Simulation summary

| compound | symmetry | system | functional | VBM depth below vacuum [eV] |
|---|---|---|---|---|
| InSbS$_{3}$ (0 0 1) surface | Pnma | S-terminated, with Sb beneath, from the bulk band edges | r2SCAN+rVV10 | 6.23 |
| Ca$_{3}$N$_{2}$ (10$\bar{1}$1) surface | P$\bar{3}$m1 | d$_{slab}$ = 8.9 Å | DFT (PBEsol) | 2.47 |